DFT results

With PBEsol, we obtain for GaTa3Be (Cmmm, #65) a cell volume V (20 atoms) of 300.4 Å³ and a volume per atom of 15.02 Å³.
Calculations on C10H12AgAsF6N4 (C2/c) with r²SCAN+rVV10 yield a cell volume V (Z = 4) of 1341 Å³.
With r²SCAN+rVV10, we obtain for GaRb2BS4 (Fddd, #70) a cell volume V (Z = 8) of 1647 Å³.
Calculations on LaLiSb (F-43m, #216) with r²SCAN yield a cell volume V of 311.0 Å³, a number of atoms in the cell of 12 and a volume per atom of 25.92 Å³.
Calculations on Pd4Si (Cmmm, #65) with r²SCAN yield a cell volume V (10 atoms) of 151.5 Å³ and a volume per atom of 15.15 Å³.
Calculations on Ba2CuH6 (I4/mmm) with PBEsol yield a cell volume V of 231.8 Å³ and a number of atoms in the cell of 18.
Calculations on Ge3Si37C40 (Cm, #8) with r²SCAN+rVV10 yield a cell volume V (160 atoms) of 1666 Å³.
With PBE, we obtain for AlSc2N3 (C2/m, #12) a cell volume V (Z = 4) of 254.2 Å³.
With r²SCAN+rVV10, we obtain for Pd2NaTe3 (P-3m1, #164) a cell volume V of 313.8 Å³, a number of formula units Z of 2 and a volume per atom of 26.15 Å³.
Calculations on AuRbKBr3F (Pm, #6) with r²SCAN yield a cell volume V (7 atoms) of 211.1 Å³.
Calculations on SeS2 (C2) with r²SCAN+rVV10 yield a cell volume V of 304.7 Å³, a number of atoms in the cell of 12 and a volume per atom of 25.39 Å³.
With r²SCAN, we obtain for Cu10MgCa (Pmmm, #47) a cell volume V (Z = 1) of 169.7 Å³.
With r²SCAN, we obtain for BiScS2 (C2/c, #15) a cell volume V (Z = 4) of 396.0 Å³.
Calculations on Hg2BOF3 (Pm, #6) with r²SCAN+rVV10 yield a cell volume V (Z = 1) of 119.5 Å³.
Calculations on ZnCdS2 (P-4m2, #115) with LDA yield a cell volume V of 85.55 Å³ and a number of formula units Z of 1.
Calculations on Na2Mn2BiAs (P4mm) with r²SCAN+rVV10 yield a cell volume V (Z = 1) of 137.1 Å³.
With r²SCAN+rVV10, we obtain for PtSeO3 (C2/m) a cell volume V of 291.6 Å³, a number of formula units Z of 4 and a volume per atom of 14.58 Å³.
Calculations on RhIrNiAl (R3m) with SevenNet-l3i5 (machine-learned potential) yield a cell volume V (hexagonal axes) of 323.4 Å³ and a number of atoms in the cell of 24.
With r²SCAN, we obtain for SnHoMg (I4/mmm, #139) a cell volume V of 306.5 Å³ and a number of atoms in the cell of 12.
With LDA, we obtain for PbAgCs2Br5Cl (I4mm, #107) a cell volume V of 650.6 Å³ and a number of formula units Z of 2.
With MACE-MPA-0 (machine-learned potential), we obtain for FePbSi (Ima2) (remark: not the ground state) a cell volume V (Z = 4) of 207.4 Å³.
With PBE, we obtain for anti-Ruddlesden-Popper Sr4P2O (I4/mmm) a cell volume V (14 atoms) of 375.2 Å³ and a volume per atom of 26.80 Å³.
With PET-OMat-S (machine-learned potential), we obtain for Ga2AlBAs4 (P3m1) a cell volume V (Z = 1) of 170.0 Å³ and a volume per atom of 21.25 Å³.
Calculations on KHS (Cmcm, #63) with HSE06 yield a cell volume V (Z = 4) of 279.6 Å³ and a volume per atom of 23.30 Å³.
With r²SCAN, we obtain for Na2HgSiTe4 (I-42m) a cell volume V (16 atoms) of 482.6 Å³.
Calculations on HfGeO4 (Cmmm, #65) with SevenNet-0 (machine-learned potential) yield a cell volume V (Z = 2) of 134.4 Å³.
Calculations on ScZrSi2Bi2 (P4mm, #99) with PET-MAD-S 1.6 (machine-learned potential) yield a cell volume V (6 atoms) of 131.7 Å³ and a volume per atom of 21.95 Å³.
Calculations on In4PBiSb2 (Pmm2, #25) with PBEsol yield a cell volume V of 262.9 Å³, a number of atoms in the cell of 8 and a volume per atom of 32.86 Å³.
With PBE, we obtain for Fe2P-type Pt2Ge a cell volume V (9 atoms) of 142.4 Å³.
Calculations on BiInMg4 (P4/mmm, #123) with r²SCAN yield a cell volume V of 160.8 Å³ and a number of formula units Z of 1.
Calculations on AgBiOTe (P4/nmm) with r²SCAN+rVV10 yield a cell volume V (8 atoms) of 166.9 Å³.
With PBEsol, we obtain for Lu3PBi2 (P-3m1, #164) a cell volume V (6 atoms) of 153.6 Å³.